- MnGeO (space group P1): r²SCAN conventional cell volume 89.34 Å³, number of atoms in the cell 6, volume per atom 14.89 Å³
- TeSe (space group I4/mmm): PBEsol conventional cell volume 419.9 Å³, number of atoms in the cell 16, volume per atom 26.25 Å³
- Mg2Zn3SSe4 (space group Cm): PBEsol unit cell volume 462.5 Å³, number of formula units Z 2
- TiNbSb (space group I4/mmm): r²SCAN unit-cell volume (12 atoms) 235.7 Å³, volume per atom 19.64 Å³
- lithium cobalt fluoride LiCoF₄ (space group Cmmm): r²SCAN cell volume V (Z = 2) 125.6 Å³
- pyrochlore Lu2Ge2O7 (space group Fd-3m): r²SCAN volume of the unit cell 945.1 Å³, number of formula units Z 8
- Al₂CS (space group R3m): PBE cell volume V (hexagonal axes) 188.7 Å³, number of atoms in the cell 12
- ordered Sr₀.₁₂₅Ca₀.₈₇₅Sn₂O₅ (space group Fmm2): HSE06 unit cell volume (256 atoms) 3653 Å³, volume per atom 14.27 Å³
- calcium iridium zinc silicide Ca₂Ir₄ZnSi₃ (space group P4̄m2): HSE06 unit-cell volume 168.3 Å³, number of formula units Z 1, volume per atom 16.83 Å³
- CsHf₁₂Ga₃C₆Bi₆ (space group P6̄2m): r2SCAN+rVV10 unit cell volume (28 atoms) 605.4 Å³
- Ag₂CuSn intermetallic (space group P3m1): SevenNet-0 (machine-learned potential) cell volume 74.89 Å³, number of atoms in the cell 4
- AgAlSeTe (space group I2₁2₁2₁): r²SCAN unit cell volume (Z = 4) 441.6 Å³
- sodium zinc gallium bromide NaZnGaBr₄ (space group P2₁/m): r2SCAN+rVV10 cell volume 396.1 Å³, number of formula units Z 2, volume per atom 28.29 Å³
- Ba2PtI2 (space group R-3m): r2SCAN+rVV10 unit cell volume (hexagonal axes) 630.8 Å³, number of formula units Z 3
- Li₂Co₅Si₄O₁₄ (space group P1̄): PBE+U cell volume V 284.0 Å³, number of formula units Z 1
- rubidium zinc chloride Rb₃ZnCl₅ (space group Fm3̄m): r2SCAN+rVV10 volume of the unit cell 2605 Å³, number of atoms in the cell 72, volume per atom 36.18 Å³